[PET-OMat-S (machine-learned potential)] CsPb2I5 [I4/mcm]: unit cell volume = 1424 Å³, number of formula units Z = 4
[r2SCAN] Bi2InS4Cl [C2/m]: unit cell volume = 387.3 Å³, number of atoms in the cell = 16, volume per atom = 24.21 Å³
[r2SCAN] Cs2SiB4O9 [C2]: unit cell volume = 455.0 Å³, number of formula units Z = 2, volume per atom = 14.22 Å³
[r2SCAN] Mg4Ag3In [P4/mmm]: unit cell volume (8 atoms) = 152.3 Å³
[HSEsol] NiAs-type vanadium monosulfide [P63/mmc, No. 194]: unit cell volume (4 atoms) = 49.95 Å³, volume per atom = 12.49 Å³
[PBE] Au3Cs2FS2 [R-3m, No. 166]: unit cell volume (hexagonal axes, Z = 3) = 790.1 Å³, volume per atom = 32.92 Å³
[HSE06] ZnPt2O5 [Cc]: unit cell volume (Z = 4) = 346.6 Å³
[HSE06] In4GaPSb4 [R3m]: unit cell volume (hexagonal axes) = 963.8 Å³, number of formula units Z = 3
[MACE-MPA-0 (machine-learned potential)] Ge3HfO8 [Immm, No. 71]: unit cell volume = 251.3 Å³, number of atoms in the cell = 24
[r2SCAN] In8Mo12O47 [P1, No. 1]: unit cell volume (Z = 1) = 1225 Å³
[PET-MAD-S 1.6+D3(BJ) (machine-learned potential)] Ba4OTe3 [Pm-3m, No. 221]: unit cell volume (Z = 1) = 311.3 Å³
[PBEsol] BiMnO5V [P-1, No. 2]: unit cell volume (16 atoms) = 219.0 Å³